## magnetite (Fe3O4) (Fd-3m)
DFT-r2SCAN results
magnetic moment per formula unit: 4.00 μB

## monoclinic Sr7Ni (C2/c)
DFT-r2SCAN results
magnetic moment per formula unit: 0.47 μB

## triclinic Ag2Mo2O7 (P-1)
DFT-r2SCAN results
magnetic moment per formula unit: 0.00 μB

## tetragonal Sr11Os4O24 (I41/a)
r2SCAN+rVV10 results
remark: the magnetic order is undecided
magnetic moment per formula unit: 2.00 μB

## orthorhombic Ba3Fe2O5 (Immm)
DFT-HSE06 results
remark: other calculations of this phase find no net moment
magnetic moment per formula unit: 7.97 μB

## tetragonal Ca2CoO2Br2 (I4/mmm)
r2SCAN+rVV10 results
magnetic moment per formula unit: 0.00 μB

## rhombohedral TmMg3 (R-3m)
DFT-PBE results
remark: 4f moments left out
magnetic moment per formula unit: 0.00 μB

## cubic SrVO3
r2SCAN+U results
magnetic moment per formula unit: 1.0 μB

## orthorhombic MnIrNiAl (Pmmm)
DFT-PBEsol results
remark: another spin order may be lower
magnetic moment per formula unit: 4.34 μB

## hexagonal Rb2Se2 (P-62m)
r2SCAN+rVV10 results
magnetic moment per formula unit: 0.00 μB

## rhombohedral ThPa3Co4Sn4 (R3m)
DFT-r2SCAN results
remark: the magnetic order is undecided
magnetic moment per formula unit: 0.73 μB

## monoclinic Sr8Mn2FeN8 (C2/m)
DFT-r2SCAN results
remark: the magnetic order is undecided
magnetic moment per formula unit: 2.99 μB

## K2Se3 (Aea2)
r2SCAN+rVV10 results
magnetic moment per formula unit: 0.00 μB

## tetragonal GeRuO4 (I41md)
DFT-r2SCAN results
magnetic moment per formula unit: 0.00 μB

## LiBaAgTe2 (I-4m2)
r2SCANh results
magnetic moment per formula unit: 0.00 μB

## orthorhombic Bi3AlO6 (Cmc21)
DFT-r2SCAN results
magnetic moment per formula unit: 0.00 μB

## LaLu(BO3)2 (P21/m)
DFT-PBE results
magnetic moment per formula unit: 0.00 μB

## tetragonal CsNaTe (P4/nmm)
DFT-r2SCAN results
magnetic moment per formula unit: 0.00 μB

## MnFe3Co3 (Fmm2)
DFT-r2SCAN results
remark: another spin order may be lower
magnetic moment per formula unit: 17.14 μB

## cubic LiMgCuAl (F-43m)
DFT-PBEsol results
magnetic moment per formula unit: 0.00 μB

## orthorhombic SrCdO2 (Pnma)
DFT-r2SCAN results
magnetic moment per formula unit: 0.00 μB

## orthorhombic B2O3 (Cmcm)
DFT-r2SCAN results
magnetic moment per formula unit: 0.00 μB

## monoclinic SnReSe4 (C2/m)
DFT (LDA) results
remark: another spin order may be lower
magnetic moment per formula unit: 0.87 μB

## MgCoTe3 (R-3)
r2SCAN+rVV10 results
magnetic moment per formula unit: 0.00 μB

## monoclinic Y2Zr4O11 (Cc)
DFT-r2SCAN results
magnetic moment per formula unit: 0.00 μB

## tetragonal FrMnAs (P4/nmm)
r2SCAN+rVV10 results
magnetic moment per formula unit: 0.00 μB

## orthorhombic MgNb2O4 (Pnnm)
r2SCAN+U results
magnetic moment per formula unit: 0.00 μB

## monoclinic Fe5NiAs6 (Cm)
DFT-r2SCAN results
magnetic moment per formula unit: 2.72 μB

## rhombohedral CoBO3 (R-3c)
DFT-HSE06 results
magnetic moment per formula unit: 0.00 μB

## FePt3 (P4/mmm)
DFT-PBEsol results
magnetic moment per formula unit: 0.00 μB

## tetragonal CoSi (P4/mmm)
LDA (VWN) results
magnetic moment per formula unit: 0.28 μB

## tetragonal Ba2Ti3O8 (P4bm)
DFT-r2SCAN results
magnetic moment per formula unit: 0.00 μB